Computed values

In3SnBi2 (C2/c) was studied in r²SCAN+rVV10, where its cell volume V (24 atoms) equals 696.5 Å³. Within r2SCAN, Ir3 Mo1 Zr4 (I4/mmm) is found to have a cell volume V of 285.8 Å³ and a number of formula units Z of 2. Hg2Zn3SeTe4 (Imm2) was studied in PET-MAD-S 1.6 (machine-learned potential), where its cell volume V equals 599.7 Å³, its number of atoms in the cell equals 20 and its volume per atom equals 29.98 Å³. H8 N2 O13 P4 Sn1 (P-1) was studied in r²SCAN+rVV10, where its cell volume V equals 589.7 Å³, its number of formula units Z equals 2 and its volume per atom equals 10.53 Å³. Within SevenNet-l3i5 (machine-learned potential), Fe1 Na1 O6 Sc2 (R-3) is found to have a cell volume V (hexagonal axes, Z = 3) of 367.9 Å³ and a volume per atom of 12.26 Å³. Within r²SCAN+D4, Al1 C4 N8 Nb1 (P2/c) is found to have a cell volume V of 372.7 Å³ and a number of formula units Z of 2. Within r2SCAN, Hg3 Mg2 Te5 (I-4m2) is found to have a cell volume V (20 atoms) of 696.1 Å³. Within GFN1-xTB (tight binding), ZrPt7 (Fm-3m) is found to have a cell volume V (Z = 4) of 581.9 Å³. Within r2SCAN, MgScZn3 (Cmcm) is found to have a cell volume V (Z = 4) of 347.2 Å³. Within r2SCAN, Ag1 Cs2 Se4 Ta1 (Fddd) is found to have a cell volume V (64 atoms) of 2321 Å³. LiZn4AlSi6S6 (Cmc21) was studied in r²SCAN+rVV10, where its cell volume V equals 1418 Å³ and its number of atoms in the cell equals 72. Within r2SCAN, C1 Hf2 Ru6 (Fm-3m) is found to have a cell volume V of 505.4 Å³ and a number of formula units Z of 4. C2 Ge2 Si3 Ta1 (P-4m2) was studied in SevenNet-l3i5 (machine-learned potential), where its cell volume V (8 atoms) equals 121.3 Å³ and its volume per atom equals 15.16 Å³. K1 Lu1 O2 (P6_3/mmc) was studied in PBEsol, where its cell volume V (Z = 2) equals 120.4 Å³. Within MACE-MPA-0 (machine-learned potential), H2 Hf1 Se1 (R3m) is found to have a cell volume V (hexagonal axes, 12 atoms) of 142.5 Å³. Fe2 Pt1 (Cmmm) was studied in HSE06, where its cell volume V (Z = 4) equals 166.1 Å³. Within HSE06, S4 Se1 Zn5 (I-4m2) is found to have a cell volume V of 411.8 Å³ and a number of atoms in the cell of 20. Hg4 S1 Se3 (Amm2) was studied in SG4, where its cell volume V equals 474.4 Å³ and its number of atoms in the cell equals 16. Within r2SCAN, SrPO3 (I4/mmm) is found to have a cell volume V of 218.2 Å³, a number of atoms in the cell of 20 and a volume per atom of 10.91 Å³. Within HSE06, Lu10O11(SeO3)4 (C2/c) is found to have a cell volume V (Z = 4) of 2105 Å³ and a volume per atom of 14.22 Å³. Within HSE06, Ag2 O3 Te1 (P2_1/c) is found to have a cell volume V (Z = 4) of 386.9 Å³. Pb4 Se3 Te2 Zn1 (R-3m) was studied in r²SCAN+rVV10, where its cell volume V (hexagonal axes) equals 857.9 Å³, its number of atoms in the cell equals 30 and its volume per atom equals 28.60 Å³. KLaO2 (R-3m) was studied in PET-MAD-S 1.6 (machine-learned potential), where its cell volume V (hexagonal axes, Z = 3) equals 222.4 Å³ and its volume per atom equals 18.53 Å³. Within PBEsol, rock salt SiC is found to have a cell volume V (Z = 4) of 65.64 Å³ and a volume per atom of 8.205 Å³. Ca1 Co1 Sn1 (P4/nmm) was studied in r²SCAN+rVV10, where its cell volume V (Z = 2) equals 136.4 Å³. Within GFN1-xTB (tight binding), Ge1 Si1 (P6_3mc) is found to have a cell volume V (8 atoms) of 185.2 Å³. Cs2 Hf7 O15 (C2/m) was studied in r2SCAN, where its cell volume V (96 atoms) equals 1565 Å³. Within PBEsol, C2 Hf4 Se1 Sn1 (P-6m2) is found to have a cell volume V of 129.9 Å³, a number of atoms in the cell of 8 and a volume per atom of 16.23 Å³. Ba1 O6 Pb1 Sn2 (Amm2) was studied in r2SCAN, where its cell volume V equals 279.7 Å³ and its number of formula units Z equals 2. alpha-Li3N was studied in r2SCAN, where its cell volume V equals 43.52 Å³ and its number of formula units Z equals 1. Within PBEsol, Co1 Ru1 (Pm-3m) is found to have a cell volume V of 24.05 Å³ and a number of formula units Z of 1. Within r2SCAN, Cl3 O1 W1 (P-42_1m) is found to have a cell volume V of 470.6 Å³ and a number of formula units Z of 4.